{"formula": "ε1-Cu3Ge", "sg": "Pmmn, orthorhombic", "xc": "r²SCAN", "atomic volume [Å³/atom]": 12.3}
{"formula": "IrFeV6", "sg": "Amm2, orthorhombic", "xc": "r²SCAN", "Bader volume averaged over V sites [Å^3]": 11.2, "Bader volume averaged over Fe sites [Å^3]": 14.8, "Bader volume averaged over Ir sites [Å^3]": 21.7}
{"formula": "DySmBr3", "sg": "C2/m, monoclinic", "xc": "r2SCAN+rVV10", "shortest Sm–Br distance [Å]": 2.88, "shortest Dy–Br distance [Å]": 2.89}
{"formula": "Nb2SrO6", "sg": "C2/m, monoclinic", "case": "calculated at 600 K", "xc": "r²SCAN", "a-axis lattice thermal conductivity [W m-1 K-1]": 2.7, "b-direction phonon thermal conductivity k_ph [W m-1 K-1]": 4.6, "κ_ph ∥ c [W m-1 K-1]": 2.1}